Calculated properties

rhombohedral dysprosium oxyfluoride, F vacancy (V_F) by r2SCAN with HSE06 band edges (remark: further charges may be stable) => zero phonon line (hole capture at charge 0) 5.10 eV
InZn3 (Cmcm, no. 63) by DFT (r2SCAN) => wavelength (dip in reflectance) 740 nm, reflectance (dip in reflectance) 77 %